Simulation summary

| Compound | Space group | Functional | Unit cell volume [Å³] | Number of formula units Z |
|---|---|---|---|---|
| tetragonal HfZrCN | P4/mmm, No. 123 | OFR2 | 48.55 | 1 |